{"compound": "CaMnO2", "space_group": "P4/mmm", "system": "using the CaFeO2 cell parameters", "method": "r2SCAN", "reflectance (589 nm) [%]": 14.23, "refractive index at a wavelength of 589 nm": 1.784, "imaginary refractive index (589 nm)": 0.754, "refractive index at a wavelength of 193 nm": 1.734, "imaginary refractive index (193 nm)": 0.878}
{"compound": "BeMgO4Zn2", "space_group": "I-42m", "system": "Al incorporated on the Mg sublattice, 1 of 4 replaced", "method": "PBEsol", "reflectance (589 nm) [%]": 3.054, "refractive index at a wavelength of 589 nm": 1.421, "imaginary refractive index (589 nm)": 0.040, "refractive index at a wavelength of 193 nm": 2.024, "imaginary refractive index (193 nm)": 0.483}
{"compound": "NiZn3", "space_group": "I4/mmm", "method": "SCAN", "reflectance (589 nm) [%]": 52.63, "refractive index at a wavelength of 589 nm": 3.337, "imaginary refractive index (589 nm)": 3.061, "refractive index at a wavelength of 193 nm": 0.732, "imaginary refractive index (193 nm)": 2.066}
{"compound": "CoSiTa", "space_group": "P-42m", "method": "PBEsol", "reflectance (589 nm) [%]": 49.54, "refractive index at a wavelength of 589 nm": 4.879, "imaginary refractive index (589 nm)": 2.028, "imaginary refractive index (193 nm)": 2.890}
{"compound": "CGaTaTi", "space_group": "P-3m1", "system": "using the HfTaGaC cell parameters", "method": "r2SCAN", "reflectance (589 nm) [%]": 50.53, "refractive index at a wavelength of 589 nm": 3.708, "imaginary refractive index (589 nm)": 2.796, "refractive index at a wavelength of 193 nm": 1.699, "imaginary refractive index (193 nm)": 2.384}
{"compound": "ilmenite-type GeMgO3", "space_group": "R-3", "experimental value": "GeMgO3 (phase not stated): refractive index = 1.759 (at 589 nm, greatest principal value)", "method": "LAK", "reflectance (589 nm) [%]": 8.177, "refractive index at a wavelength of 589 nm": 1.801, "imaginary refractive index (589 nm)": 0.000, "refractive index at a wavelength of 193 nm": 2.094, "imaginary refractive index (193 nm)": 0.231}
{"compound": "Ca4HfO8Pt", "space_group": "P2/m", "system": "under biaxial strain of -3% in the (010) plane", "method": "r2SCAN", "reflectance (589 nm) [%]": 14.79, "refractive index at a wavelength of 589 nm": 2.250, "imaginary refractive index (589 nm)": 0.021, "refractive index at a wavelength of 193 nm": 2.188, "imaginary refractive index (193 nm)": 0.749}
{"compound": "NPdSSc", "space_group": "P4/mmm", "system": "using the ScNiNS cell parameters", "method": "PBEsol", "reflectance (589 nm) [%]": 53.37, "refractive index at a wavelength of 589 nm": 1.468, "imaginary refractive index (589 nm)": 2.550, "refractive index at a wavelength of 193 nm": 2.183, "imaginary refractive index (193 nm)": 1.457}